DFT results

Within MACE-MPA-0 (machine-learned potential), HfZrMoRh intermetallic (No. 99) (remark: without LO-TO splitting) is found to have a top optical phonon of 193 cm⁻¹. Within DFT-PBEsol, CsNa₂P (cesium sodium phosphide) (No. 225) (remark: without LO-TO splitting) is found to have a top optical phonon of 141 cm⁻¹. Ca₃S₂Te (No. 164) (-2.25% (0001) biaxial strain, out-of-plane dimension fixed) was studied in DFT-r2SCAN (remark: without LO-TO splitting), where its top optical phonon equals 312 cm⁻¹. MgZn₄Se₂Te₃ (No. 160) was studied in DFT-PBEsol (remark: without LO-TO splitting), where its top optical phonon equals 301 cm⁻¹. Y₂Ni₂Ga intermetallic (No. 71) (-0.75% (001) biaxial strain) was studied in DFT-PBEsol (remark: without LO-TO splitting), where its top optical phonon equals 227 cm⁻¹. Mn2NiSn3 (Cmmm) was studied in PET-OMat-S (machine-learned potential) (remark: without LO-TO splitting), where its top optical phonon equals 250 cm⁻¹. Within PET-OMAD-S (machine-learned potential), AlVO₄ (aluminum vanadium oxide) (No. 216) (remark: without LO-TO splitting) is found to have a top optical phonon of 1027 cm⁻¹. Hg₄Cu intermetallic (No. 139) was studied in DFT-r2SCAN (remark: without LO-TO splitting), where its top optical phonon equals 123 cm⁻¹. Within DFT-r2SCAN, Rb₂KTlBr₄ (rubidium potassium thallium bromide) (No. 10) (remark: without LO-TO splitting) is found to have a top optical phonon of 118 cm⁻¹. TiTaV2Ge2 (P4mm) was studied in DFT-PBEsol (remark: without LO-TO splitting), where its top optical phonon equals 329 cm⁻¹. LiIrTe₂ (lithium iridium telluride) (No. 164) was studied in PET-OMAD-S (machine-learned potential) (remark: without LO-TO splitting), where its top optical phonon equals 329 cm⁻¹. LaInSe₂ (lanthanum indium selenide) (No. 160) was studied in DFT-PBEsol (remark: without LO-TO splitting), where its top optical phonon equals 150 cm⁻¹. CdSn₃Te₄ (cadmium tin telluride) (No. 123) was studied in PET-OMat-S (machine-learned potential) (remark: without LO-TO splitting), where its top optical phonon equals 108 cm⁻¹. Within PET-OMat-S (machine-learned potential), ScNiCoIn (F-43m) (remark: without LO-TO splitting) is found to have a top optical phonon of 243 cm⁻¹. Within r2SCAN+U+rVV10, Ba₂VS₄ (barium vanadium sulfide) (No. 11) (remark: without LO-TO splitting) is found to have a top optical phonon of 474 cm⁻¹. TiCuZnAl intermetallic (No. 47) was studied in DFT-HSE06 (remark: doubtful: it relaxed to a cell whose proportions differ from the given one's by over 8%; without LO-TO splitting), where its top optical phonon equals 381 cm⁻¹.